Computed values

Calculations on N4 P2 Yb1 in Cc, No. 9 with r2SCAN yield a distance to the convex hull of 0.0 meV per atom, a cohesive energy E<sub>c</sub> of 4.92 eV/atom, a calculated density of 5.99 g/cm³ and a formation energy with SOC of -0.919 eV/atom. Calculations on Fr1 Pr1 Te2 in R-3m, No. 166 with r²SCAN+rVV10 (remark: 4f levels left out) yield a distance to the convex hull of 0.0 meV per atom, a calculated density of 6.02 g/cm³ and a formation energy with SOC of -1.636 eV/atom. Calculations on copper(II) tantalate in C2/m, No. 12 with r²SCAN+U yield a distance to the convex hull of 79 meV per atom, a calculated density of 7.98 g/cm³ and a formation energy with SOC of -2.591 eV/atom. Calculations on Dy1 K2 O8 Rb1 V2 in P-3m1, No. 164 with r2SCAN (remark: 4f levels left out) yield a distance to the convex hull of 0.0 meV per atom and a calculated density of 3.97 g/cm³.